compound  space group  case  functional  remark  valence band maximum below the vacuum level [eV]
In3PSb2  Cm  (010) surface plane, thickness t = 13.4 Å  r2SCAN  -  4.82
MgZnS2  Pmc2_1  (110) surface plane, top layer MgZnS2, then MgZnS2, from the bulk band edges  r2SCAN  -  6.51
Cu6Zn3As4S12  R3  (11-20) surface plane, top layer CuS, then ZnS, from the bulk band edges  HSE06  -  5.24
Rb4CdBr6  R-3c  (11-20) surface plane, top layer 2 Rb, then 2 Br, from the bulk band edges  HSE06  -  6.31
AgCSO3F3  R-3  (11-20) surface plane, top layer half a layer of Ag2C2S2, then F, from the bulk band edges  r²SCAN+rVV10  -  6.70
Ba2HfSnO6  Fm-3m  (311) surface, ending in half a plane of Sn over BaO3, from the bulk band edges  r2SCAN  -  5.76
Hg2CdS3  Cc  (010) surface plane, top layer Hg2S2, then HgCdS2, from the bulk band edges  HSE06  -  6.38
Sr2HoRuO6  P2_1/c  (010) surface plane, top layer O, then O and Sr, from the bulk band edges  r2SCAN  4f levels left out  5.59